MgSnF4 [C2/c] by r²SCAN+rVV10 => atomic volume 12.7 A^3/atom
Y2InN3 [I4/mmm] by RPBE => reciprocal of the direction-averaged inverse hole effective mass 0.368 m_0